TiY3O6 (space group R-3, No. 148) by r²SCAN+U → cell volume (hexagonal axes) 829.8 Å³, number of formula units Z 6
silicon monotelluride (space group R3m, No. 160) by r²SCAN+rVV10 → volume of the unit cell (hexagonal axes, Z = 3) 148.4 Å³
alpha-Zr2N2S by r2SCAN → volume of the conventional unit cell (5 atoms) 73.00 Å³
HP-clinoenstatite magnesium metasilicate by r2SCAN → cell volume V 403.8 Å³, number of atoms in the cell 40, volume per atom 10.09 Å³